Crystal & Symmetry & Functional & Mean density of states in a window of roughly ±0.2 eV centred on E_F [states/eV per atom] \\
\hline
Au₃InSnBi & R3, No. 146 & OFR2 & 0.414 \\